InMnGaCl₆ [P312, #149], magnetic ordering: ferromagnetic by AM05 (remark: doubtful: it includes the strain energy of another functional's geometry) => formation energy -0.95 eV per atom
MnCu6Zn2 [C2/m] by DFT-r2SCAN => plasma frequency 5.50 eV, rms Fermi velocity 6.96 ×10⁵ m/s, resistivity times mean free path 12.1 ×10⁻¹⁶ Ω m², lowest plasma frequency 4.33 eV, highest plasma frequency 6.47 eV, resistivity times mean free path along best axis 9.41 ×10⁻¹⁶ Ω m²
rhombohedral B₄C, (101̄1) surface plane, a half layer of B termination above B and 2 B, from the bulk band edges by DFT-r2SCAN => surface ionization energy 6.04 eV
Cs₂KI₃, film, in (112̄0) orientation,, film thickness ~10 Å, {110}-oriented with respect to the parent cubic axes, Tl in place of the outermost Cs by SG4 => electron affinity 2.26 eV
Y₂PtZn₁₆ [R3m, #160] by DFT-r2SCAN => mean Bader charge (Y) 1.65 e, mean Bader charge (Pt) -1.20 e, mean Bader charge (Zn) -0.13 e
γ-Sr₂GeSe₄, V_Se, 8c site at fractional coordinates (0.06, 0.28, 0.14), growth optimized for forming this defect by r2SCAN+rVV10 with HSE06 band edges (remark: further charges may be stable) => formation energy with Fermi level in mid gap 1.58 eV
GeIBr [R3̄m, #166] by a calculation of effective masses (r2SCAN on HSE06+D3's structure, without spin-orbit coupling) => mean hole mass 1.83 mₑ, hole mass in the lightest direction 1.20 mₑ, hole mass in the heaviest direction 2.48 mₑ, density-of-states mass of the holes 4.06 mₑ, holes' distance to the next band at their edge 0.66 eV, holes' least distance to the next band, among the states near their edge 0.07 eV
TiPtCuZn [F4̄3m, #216] by DFT-r2SCAN => absorption of a small sphere in water (400 to 700 nm) 16 μm²/μm³, absorption of a small sphere in water (700 to 1350 nm) 4.5 μm²/μm³
Ca₂TiSnSi₂O₁₀ [P1̄, #2] by HSE06, of the electrons alone, at long wavelengths => birefringence 0.081, refractive index 1.836
GeSi₈C [R3m, #160], same cell size and shape as SnSi₈C by DFT-PBEsol => lowest optical phonon at the zone centre (negative if imaginary) 71.52 cm⁻¹
ordered Ga₀.₆₂₅Al₀.₃₇₅As [Amm2, #38] by DFT-PBEsol => formation energy -0.36 eV per atom
a-(In₂O₃)₀.₁₇₆(SiO₂)₀.₃₅₃(WO₃)₀.₂₃₅(ZnO)₀.₂₃₅ by r2SCAN+rVV10 (remark: a learned potential made the glass) => density 5.280 g/cm³, Young's modulus 69.3 GPa, mean coordination of the cations 4.73, mean bond length 1.917 Å, formation energy -2.26 eV/atom